First-principles data

## Ba3Er2O6 (barium erbium oxide) [C2/m, no. 12]
r²SCAN results
cell volume V: 810.5 Å³
number of atoms in the cell: 44

## BaTeI [P4/nmm, no. 129]
r2SCAN+rVV10 results
volume of the conventional unit cell (6 atoms): 230.8 Å³

## Mg3Hg3S4Se2 [P3m1]
GGA-PBEsol results
volume of the conventional unit cell (Z = 1): 300.8 Å³
volume per atom: 25.07 Å³

## Fe2AsCl [P-6m2, no. 187]
GGA-PBEsol results
volume of the conventional unit cell: 61.57 Å³
number of atoms in the cell: 4

## LaCoBN [P4/nmm]
r²SCAN results
cell volume V: 101.9 Å³
number of formula units Z: 2

## Li2TaNbO6 (lithium tantalum niobium oxide) [Pmm2, no. 25]
GGA-PBE results
unit-cell volume: 127.4 Å³
number of atoms in the cell: 10
volume per atom: 12.74 Å³

## Fr2PdO2 (francium palladium oxide) [Immm, no. 71]
r²SCAN results
unit-cell volume: 217.5 Å³
number of formula units Z: 2
volume per atom: 21.75 Å³

## Co-Ni-Cu compound CoNi3Cu4 [R3m, no. 160]
MACE-MPA-0 (machine-learned potential) results
unit cell volume (hexagonal axes, Z = 3): 273.1 Å³
volume per atom: 11.38 Å³

## ordered In0.75Al0.25Se [I-42m, no. 121]
PW91 results
volume of the unit cell: 452.0 Å³
number of atoms in the cell: 16

## ordered Hf0.5Ti0.5Ru [Fm-3m, no. 225]
GGA-PBEsol results
cell volume V (16 atoms): 245.9 Å³
volume per atom: 15.37 Å³

## LuHBrI [P-3m1, no. 164]
LDA results
volume of the conventional unit cell (8 atoms): 172.6 Å³

## Pt-Pd-Ag-Au compound PtPd4AgAu3 [Imm2, no. 44]
r²SCAN results
conventional cell volume: 289.0 Å³
number of atoms in the cell: 18

## magnesium selenate [Cmcm, no. 63]
GGA-PBE results
unit-cell volume (Z = 4): 306.2 Å³

## manganese aluminum oxide spinel
rVV10 results
unit cell volume (Z = 8): 570.1 Å³
volume per atom: 10.18 Å³

## lanthanum oxybromide [P4/nmm, no. 129]
vdW-DF-cx results
unit cell volume: 124.8 Å³
number of atoms in the cell: 6
volume per atom: 20.80 Å³

## ZrCuSiP [P4/nmm, no. 129]
WC results
unit cell volume: 119.9 Å³
number of atoms in the cell: 8